Calculated properties

Boltzmann equation in the hybrid HSE06, with Sr's mass set to 137 predicts that BiLaSrTe in P4/mmm, #123 (temperature: 300, mass of: Sr, mass: 137.0) has an average lattice thermal conductivity at 300 K from the Boltzmann transport equation (HSE06, mass of one element changed) of 8.22 W/m-K, a phonon thermal conductivity κ_ph in the best heat-conducting direction at 300 K from HSE06 Boltzmann transport, with the mass of one atomic species altered of 8.22 W/m-K, a smallest eigenvalue of κ_lat (HSE06, phonon BTE, T = 300 K, one element's mass altered) of 8.22 W/m-K, a lattice thermal conductivity anisotropy ratio κ_max/κ_min at 300 K (BTE, HSE06, one element's mass changed) of 1.00, a directionally averaged lattice thermal conductivity of the isotopically pure crystal at 300 K from the Boltzmann transport equation using HSE06, with an altered atomic mass for one element of 8.31 W/m-K and a HSE06-BTE average phonon linewidth normalized by frequency at 300 K with mass substitution on one element of 0.84 %.

Boltzmann equation in the hybrid HSE06, with Rb's mass set to 7 gives ZnErRbSe3 in Cmcm, #63 (temperature: 300, mass of: Rb, mass: 7.0) an average lattice thermal conductivity at 300 K from the Boltzmann transport equation (HSE06, mass of one element changed) of 2.05 W/m-K, a phonon thermal conductivity κ_ph in the best heat-conducting direction at 300 K from HSE06 Boltzmann transport, with the mass of one atomic species altered of 3.35 W/m-K, a smallest eigenvalue of κ_lat (HSE06, phonon BTE, T = 300 K, one element's mass altered) of 0.46 W/m-K, a lattice thermal conductivity anisotropy ratio κ_max/κ_min at 300 K (BTE, HSE06, one element's mass changed) of 7.21, a directionally averaged lattice thermal conductivity of the isotopically pure crystal at 300 K from the Boltzmann transport equation using HSE06, with an altered atomic mass for one element of 2.07 W/m-K and a HSE06-BTE average phonon linewidth normalized by frequency at 300 K with mass substitution on one element of 3.67 %.

Boltzmann equation in the hybrid HSE06, with Mo's mass set to 200 gives MoBe3N4 in P-43m, #215 (temperature: 300, mass of: Mo, mass: 200.0) an average lattice thermal conductivity at 300 K from the Boltzmann transport equation (HSE06, mass of one element changed) of 54.51 W/m-K, a phonon thermal conductivity κ_ph in the best heat-conducting direction at 300 K from HSE06 Boltzmann transport, with the mass of one atomic species altered of 54.51 W/m-K, a smallest eigenvalue of κ_lat (HSE06, phonon BTE, T = 300 K, one element's mass altered) of 54.51 W/m-K, a lattice thermal conductivity anisotropy ratio κ_max/κ_min at 300 K (BTE, HSE06, one element's mass changed) of 1.00, a directionally averaged lattice thermal conductivity of the isotopically pure crystal at 300 K from the Boltzmann transport equation using HSE06, with an altered atomic mass for one element of 64.85 W/m-K and a HSE06-BTE average phonon linewidth normalized by frequency at 300 K with mass substitution on one element of 0.44 %.